Calculated properties

## CaAg6Ge2 (P4/mmm)
r2SCAN results
Ca 3d partial density of states at the Fermi level per eV per Ca atom: 0.27
Ag 4d partial density of states at the Fermi level per eV per Ag atom: 0.053
Ge 4s partial density of states at the Fermi level per eV per Ge atom: 0.084
Ge 4p partial density of states at the Fermi level per eV per Ge atom: 0.40

## Si42.86N57.14 glass, platinum in an interstitial position, averaged over sites
HSE06 results
remark: this method failed its lab check in oxides; a learned potential made the glass
ε(0/2+) − E_v: 0.88 eV
E_c − ε(0/2+): 3.33 eV

## Na4Pt3TiO8 (C2/m), sulfur substituting for oxygen, 4i, frac. coords. 0.18 0 0.75, growth conditions minimizing the defect's E_form
r2SCAN with HSE06 band edges results
defect formation energy at the valence band maximum (q = 0): 4.13 eV

## aragonite calcium carbonate, lithium substituting for calcium, at the defect's most favorable μ limit
r2SCAN with HSE06 band edges results
remark: further charges may be stable
defect formation energy at the valence band maximum (q = 0): 1.48 eV
defect formation energy at the valence band maximum (q = -1): 3.20 eV

## ordered Mg0.5Cd0.5Se (P-4m2), lithium substituting for magnesium, at the defect's most favorable μ limit
r2SCAN+rVV10 with HSE06 band edges results
remark: further charges may be stable
defect formation energy with E_F halfway between the VBM and CBM: 0.38 eV

## ScMnFe2Co2 (Imm2)
PBEsol results
enthalpy of mixing ΔH_mix from the F-43m end members ScMnFe4 and ScMnCo4: -7.898 meV atom⁻¹
ν_H: 0.282
polycrystalline longitudinal sound velocity: 5.780 km/s
shear sound speed (polycrystalline): 3.186 km/s
Debye temperature from elastic constants: 454.6 K

## MgGeAs2(001) [I-42d] grown on Ge(100) [Fd-3m], lattice match 3
r2SCAN+rVV10 results
minimum atom–atom separation across the interface: 2.46 Å

## HfIr3(110) [Pm-3m] grown on Zr9S2(110) [I41/amd]
r2SCAN+rVV10 results
work of separation W_sep: 6.02 J m⁻²
closest atomic contact across the interface: 2.52 Å
Φ(HfIr3) − Φ(Zr9S2): 1.18 eV